DFT results

Crystal; Space group; Case; Method; Cleavage energy [J/m²]
1T-HfS2; P-3m1; nanosheet, layer number N = 1; rev-vdW-DF2; 0.42
brucite (MgH2O2); -; nanosheet, 3L; PBEsol+D3; 1.13
MoSSe; P6_3mc; nanosheet, 3L; DFT (LDA); 0.28
Sn4Se3S5; Cm; sheet, 1 layer; PBE+D3(BJ); 0.33
PAsO4; Pnma; nanosheet, 2L; rev-vdW-DF2; 0.93
ordered InTe0.5Se0.5; R3m; nanosheet, layer number N = 1; r2SCAN+D4; 0.20
FeCl2; R-3m; nanosheet, layer number N = 1; rev-vdW-DF2; 0.24
ZrSSe; P3m1; nanosheet, 2L; DFT (LDA); 0.27